Computed values

Q: What does GLLB-SC give for α-HgI2 [P42/nmc]?
A: The theoretical minimum direct energy gap is 2.101 eV.
Measurements on HgI2 (P42/nmc) find a band gap of 2.13 eV (300 K).